Simulation summary

| compound | symmetry | case | functional | result |
|---|---|---|---|---|
| ScMg₅Pd₂ | Immm, #71 | - | r²SCAN | volume-specific absorption cross-section σ_abs/V of a small sphere in H₂O (400–700 nm) 22 μm²/μm³; volume-specific absorption cross-section σ_abs/V of a small sphere in H₂O (700–1350 nm) 3.2 μm²/μm³ |
| CsCdAs | P4/nmm | - | r2SCAN+rVV10 | E_f -0.57 eV/atom |
| C₂₀H₃₆N₄O₄P₂S₄ | P1̄, #2 | - | r2SCAN+rVV10 | principal component of the electric field gradient at the phosphorus site -4.72 ×10²¹ V/m²; asymmetry parameter η of the P EFG tensor 0.13 |
| La₃Ir₃O₁₁ | Pn3̄, #201 | - | r²SCAN | real part ε_1 of the complex permittivity for 633 nm light 4.1; imaginary relative permittivity (2nk) at 633 nm 0.85 |
| Cs₂La₂CeS₆ | C2/m, #12 | - | r2SCAN+rVV10 | E_f -2.13 eV/atom |
| (001)-oriented Sc₂NiSi₂ surface | C2/m, #12 | Sc termination above Si | r²SCAN | surface energy γ 1.53 J m-2 |
| platinum (Pt) | R3̄m, #166 | - | r²SCAN | interband ε_2 at 3 eV 11; interband ε_2 at 5 eV 4.8 |
| C6N4 | P21/c | (10-2) surface | r2SCAN+rVV10 | surface energy γ 0.11 J m-2 |
| RhCoRu₂Ni₂ | Cm, #8 | - | GGA-PBEsol | volume per atom 12.0 Å³ per atom |
| ordered BaTe₀.₇₅Se₀.₂₅ | Cmmm, #65 | - | r2SCAN + spin-orbit coupling | intrinsic Seebeck coefficient at 900 K with DOS scattering -499 uV/K |
| UHfN2 | R-3m | - | r²SCAN | principal component of the electric field gradient at the hafnium site 0.81 ×10²¹ V/m²; asymmetry parameter η of the Hf EFG tensor 0.00; magnitude of the Hf quadrupole coupling constant 66.4 MHz; maximum hafnium nuclear quadrupole resonance (NQR) frequency 14.2 MHz; principal component of the electric field gradient at the nitrogen site -0.09 ×10²¹ V/m²; asymmetry parameter η of the N EFG tensor 0.00 |
| BaBiAlSe4 | P21/m | - | r2SCAN shifted to the HSE06 gap + spin-orbit coupling | long-wavelength limit of the optical refractive index n_∞ 2.89; high-frequency dielectric constant 8.37; refractive index at a wavelength of 589 nm 3.60; long-wavelength birefringence 0.168; refractive-index anisotropy at 589 nm 0.667; direct-transition absorption onset at α = 1 × 10⁴ cm⁻¹ 1.78 eV |